Simulation summary

Formula, Symmetry, System, Functional, Remark, Result, experiment
Bi3Se4, Cmmm, -, r2SCAN+rVV10, -, nearest neighbours (Bi–Se) 2.92 Å, -
ErCuS2, Pnma, "S vacancy, site 4c at 0.3 0.25 0.26", DD-RSH-CAM, further charges may be stable; 4f levels left out, transition level above valence band (+2/0) 1.61 eV; transition level below conduction band (+2/0) 1.45 eV, -
BaTiO3, Amm2, -, DD-r2SCANH, -, theoretical smallest direct gap 4.327 eV, "BaTiO3 (tetragonal, P4mm): smallest direct gap 3.13 eV (single crystal, 298 K, from k^2 extrapolation, optical absorption edge)"
Ta3NaO8, Ibam, "Mn substitutional on Ta, Wyckoff site 8j, x = 0.24, y = 0.26, z = 0, optimal growth conditions for forming the defect", r2SCAN with HSE06 band edges, -, formation energy with Fermi level at valence band top (charge 0) 2.29 eV; formation energy with Fermi level at valence band top (charge -1) 3.50 eV; formation energy with Fermi level at valence band top (charge -2) 6.04 eV; formation energy with Fermi level at valence band top (charge -3) 9.67 eV, -
KPbPuCl6, P42nm, -, r2SCAN+rVV10, -, electron effective mass 15.00 m_e, -
ordered PbZr0.25Ti0.75O3, I4mm, Al substitutional on Zr, r2SCAN with HSE06 band edges, further charges may be stable, transition level above valence band (0/-1) 0.11 eV; transition level below conduction band (0/-1) 3.22 eV, -
Nb2TaTe, P4/nmm, -, r2SCAN+rVV10, -, volume 20.7 Å³/atom, -
La8NSe4S3, R-3m, -, r2SCAN+rVV10, -, mean Bader basin volume (La) 22.8 Å³; mean Bader basin volume (N) 18.5 Å³; mean Bader basin volume (Se) 32.5 Å³; mean Bader basin volume (S) 27.4 Å³, -
Ta6FeSn2, P-62m, -, r²SCAN, -, mean Bader charge (Ta) 0.60 e; mean Bader charge (Fe) -1.41 e; mean Bader charge (Sn) -1.09 e, -
Tl2CdSiTe4, I-42m, -, r2SCAN+rVV10, -, magnetic moment 0.00 μB/atom, -
ordered Zr0.5Ti1.5CoSi, Pm, -, PBEsol, -, reflectance at 589 nm 57.30 %; refractive index at 589 nm 3.418; extinction coefficient at 589 nm 3.536; refractive index at 193 nm 1.588; extinction coefficient at 193 nm 2.067, -
WNaRbS4, P21/m, -, r2SCAN+rVV10 shifted to the HSE06 gap, -, theoretical onset above band gap 0.28 eV; onset of direct absorption at 10 per μm 3.07 eV; direct absorption at 589 nm 0.00 per μm; efficiency of an ideal solar cell 0.5 μm thick by direct absorption 5.4 %, -
CaO2, Pna21, -, r²SCAN, "The zero-point shift is larger than 1.5 eV, far beyond any that we have tested, so it's doubtful", band gap's slope at 300 K (by vibrations at a fixed lattice) -1.67 meV/K; band gap's zero point shift (by vibrations at a fixed lattice) -1580 meV; band gap's shift at 300 K (by vibrations at a fixed lattice) -1804 meV, -
AlZn3Rh4, P4/mmm, -, r²SCAN, -, absorption of a small sphere in water (400 to 700 nm) 19 μm²/μm³; absorption of a small sphere in water (700 to 1350 nm) 7.7 μm²/μm³, -
NiRh2Pt6, C2/m, -, r²SCAN, -, plasma frequency 5.15 eV; rms Fermi velocity 3.70 ×10⁵ m/s; resistivity times mean free path 7.98 ×10⁻¹⁶ Ω m²; lowest plasma frequency 3.19 eV; highest plasma frequency 6.47 eV; resistivity times mean free path along best axis 5.15 ×10⁻¹⁶ Ω m², -
CdLiPSe4, I-4, -, PET-OMat-S (machine-learned potential), -, lowest optical phonon at the zone centre (negative if imaginary) 31.52 cm⁻¹, -
TaNb2W, F-43m, -, r²SCAN, -, interband ε2 (3 eV) 20; interband ε2 (5 eV) 24, -
AgMgSc, Pnma, -, r²SCAN, -, absorption of a small sphere in water (400 to 700 nm) 30 μm²/μm³; absorption of a small sphere in water (700 to 1350 nm) 4.5 μm²/μm³, -
AgRuTi4, P4/mmm, -, r²SCAN, "metallic, and in good metals electrons carry most of the heat", electronic thermal conductivity by Wiedemann Franz at 300 K 41 W/(m K); bulk over shear modulus 1.91; longitudinal sound speed 5.92 km/s; transverse sound speed 3.29 km/s; mean sound speed 3.66 km/s; Debye temperature 431 K; minimum lattice thermal conductivity 1.1 W/(m K), -
SnCoTiLi, F-43m, -, r²SCAN, -, density 6.92 g/cm³; energy above competing phases 25 meV/atom; cohesive energy 3.95 eV/atom, -
Cu2InAlTe4, I-4, holes, HSE06 + SOC, -, highest power factor over relaxation time (300 K) 5.5 ×10¹⁰ W/(m K² s); highest power factor over relaxation time (600 K) 18 ×10¹⁰ W/(m K² s); highest power factor over relaxation time (900 K) 35 ×10¹⁰ W/(m K² s), -
Cr2AlAg2S6, C2/m, temp. 300 K, r²SCAN, -, cubic forces at classical thermal displacements percent of harmonic 19; four phonon percent of heat carrying phonons scattering 14; tunnelling percent of conductivity 3, -
TaK2RbTe4, I-42m, -, r2SCAN+rVV10, -, hole mass (in the ab plane) 0.89 m_e; hole mass (along c) 0.85 m_e, -
I41/amd YSi2(001) on Fm-3m TiC(100), -, -, r2SCAN+rVV10, -, work of separation 2.23 J/m²; shortest distance across 1.81 Å; contact potential -0.0778 eV, -